First-principles data

Compound  Symmetry  Method  Result
ZrCu2In  Pmmm  DFT-PBEsol  volume of the unit cell (4 atoms) 65.65 Å³; volume per atom 16.41 Å³
magnesium metagermanate  C2/m  DFT-PBE  cell volume (Z = 4) 228.1 Å³